Calculated properties

* In3AuSr (space group I4mm): r2SCAN optical reflectivity R at 450 nm 61 %, optical reflectivity R at 550 nm 57 %, optical reflectivity R at 633 nm 63 %, optical reflectivity R at 650 nm 63 %
* BaSr2Ga4 (space group Immm): r2SCAN optical reflectivity R at 450 nm 42 %, optical reflectivity R at 550 nm 40 %, optical reflectivity R at 633 nm 46 %, optical reflectivity R at 650 nm 46 %
* Pt5Ta4Mg (space group P4/mmm): r2SCAN optical reflectivity R at 450 nm 56 %, optical reflectivity R at 550 nm 59 %, optical reflectivity R at 633 nm 63 %, optical reflectivity R at 650 nm 64 %
* Co2NbB2 (space group P21/m): r2SCAN optical reflectivity R at 450 nm 52 %, optical reflectivity R at 550 nm 55 %, optical reflectivity R at 633 nm 57 %, optical reflectivity R at 650 nm 57 %
* SnInMgLa (space group Pmmm): r2SCAN optical reflectivity R at 450 nm 61 %, optical reflectivity R at 550 nm 66 %, optical reflectivity R at 633 nm 68 %, optical reflectivity R at 650 nm 68 %
* LaMgZr2 (space group P4mm): r2SCAN optical reflectivity R at 450 nm 59 %, optical reflectivity R at 550 nm 65 %, optical reflectivity R at 633 nm 66 %, optical reflectivity R at 650 nm 66 %
* NaPd3Sn2 (space group P6mm): r2SCAN optical reflectivity R at 450 nm 52 %, optical reflectivity R at 550 nm 54 %, optical reflectivity R at 633 nm 56 %, optical reflectivity R at 650 nm 58 %
* NiRuCuGe (space group F-43m): r2SCAN optical reflectivity R at 450 nm 43 %, optical reflectivity R at 550 nm 48 %, optical reflectivity R at 633 nm 52 %, optical reflectivity R at 650 nm 54 %
* CuMg3Si2 (space group Pnma): r2SCAN optical reflectivity R at 450 nm 50 %, optical reflectivity R at 550 nm 55 %, optical reflectivity R at 633 nm 60 %, optical reflectivity R at 650 nm 61 %
* Ra2LuIrO6 (space group Fm-3m): r2SCAN optical reflectivity R at 450 nm 19 %, optical reflectivity R at 550 nm 21 %, optical reflectivity R at 633 nm 19 %, optical reflectivity R at 650 nm 19 %
* Sr2Mg17 (space group P63/mmc): r2SCAN optical reflectivity R at 450 nm 84 %, optical reflectivity R at 550 nm 82 %, optical reflectivity R at 633 nm 82 %, optical reflectivity R at 650 nm 82 %
* Pt8CaBaB2 (space group P6/mmm): r2SCAN optical reflectivity R at 450 nm 50 %, optical reflectivity R at 550 nm 54 %, optical reflectivity R at 633 nm 57 %, optical reflectivity R at 650 nm 57 %